## KGdPo2 (space group R-3m)
r2SCAN+rVV10 results
net magnetic moment: 0.00 μB/atom

## amorphous Si49Ta33Sc18 oxide
a learned potential results
density: 4.152 g/cm³
number density: 66.999 atoms/nm³
mean coordination of the cations: 4.717